Simulation summary

InSbSe2 [R-3m] by HSE06+SOC → 300 K intrinsic carrier concentration 2.2e+19 per cm³, 600 K intrinsic carrier concentration 4.5e+19 per cm³, 900 K intrinsic carrier concentration 8.9e+19 per cm³
Cu4TiTe4 [I-42m] by r2SCAN+SOC (remark: The undoped crystal's own electrons and holes change the coefficient by 10 μV/K or more up to 10¹⁹ per cm³ at 900 K, and the second set's often at heavier doping and lower temperature too. Those values hang on the gap, and on giving electrons and holes the same relaxation time. r2SCAN usually makes a gap too narrow. HSE06 gives these bands a gap of 1.47 eV) → 600 K intrinsic carrier concentration 1.8e+16 per cm³, 900 K intrinsic carrier concentration 1.1e+18 per cm³